First-principles data

- orthorhombic CuZn3Ga [No. 63]: optPBE-vdW N(E) within ~0.2 eV of E_F 0.212 states/eV per atom
- tetragonal CaLa [No. 129]: WC N(E) within ~0.2 eV of E_F 1.257 states/eV per atom
- orthorhombic LaAgInGa2 [No. 44]: r²SCAN+SOC N(E) within ~0.2 eV of E_F 0.242 states/eV per atom
- hexagonal Nb2BSb [No. 194]: MS-PBEl N(E) within ~0.2 eV of E_F 0.336 states/eV per atom
- Mo2RuNi [P4/mmm]: DFT-LDA N(E) within ~0.2 eV of E_F 0.632 states/eV per atom, mean carrier speed at the Fermi energy 5.051 10⁵ m/s
- TiSe2 [R-3m], +1.6% biaxial strain in the (0001) plane: r²SCAN+D3(BJ) (remark: doubtful: the average over energy may be far from the value at the Fermi level itself, and can even change the other way) N(E) within ~0.2 eV of E_F 0.181 states/eV per atom
- orthorhombic bismuth (Bi) [No. 62], started as P21/m: PBEsol+D3 (remark: doubtful: the k-mesh, or the interpolation on it, may be too coarse) N(E) within ~0.2 eV of E_F 0.449 states/eV per atom, mean carrier speed at the Fermi energy 6.115 10⁵ m/s
- PtAg3 [Pm-3m], -1% biaxial strain in the (111) plane: DFT (PBEsol) N(E) within ~0.2 eV of E_F 0.325 states/eV per atom, mean carrier speed at the Fermi energy 8.576 10⁵ m/s, E_strain 2.347 meV per atom, ⟨σ_∥⟩ (tension positive) -2.551 GPa
- FeRh2In [P4/mmm]: DFT (PBEsol) N(E) within ~0.2 eV of E_F 0.856 states/eV per atom, mean carrier speed at the Fermi energy 2.239 10⁵ m/s, spin polarization P close to the Fermi level -71.36 %, VRH shear modulus G 44.95 GPa, aggregate Young's modulus Y (VRH) 125.3 GPa, c11 216.0 GPa
- PdIn [Cmcm]: vdW-DF3-opt2 N(E) within ~0.2 eV of E_F 0.345 states/eV per atom
- P4Te3 [R-3m]: DFT-LDA N(E) within ~0.2 eV of E_F 0.154 states/eV per atom
- orthorhombic AlBNP [No. 25], +1.2% uniaxial strain along [001]: HSE06 hybrid DFT N(E) within ~0.2 eV of E_F 0.146 states/eV per atom